We ran PET-OMat-S (machine-learned potential) on rhombohedral Ag1 Sb1 Sn1 (space group R3̄m) (remark: doubtful: it relaxed to a cell whose proportions differ from the given one's by over 8%; without LO-TO splitting) and found that its highest zone-center phonon is 121 cm-1.
When tetragonal Mg1 Si2 Yb2 (space group P4/mbm) is calculated with DFT (r2SCAN), the sizes of spin moments (with spin-orbit coupling, Yb) is 0.21 μB.
When Fr2NaGaCl6 (space group Fm-3m) is calculated with r²SCAN+rVV10, the nearest neighbours (Ga–Cl) is 2.38 Å, the nearest neighbours (Na–Cl) is 2.78 Å and the nearest neighbours (Fr–Cl) is 3.66 Å.
When orthorhombic Ba1 La2 Te4 (space group Cmcm) is calculated with r²SCAN+rVV10, the distance to the next valence band is 0.02 eV.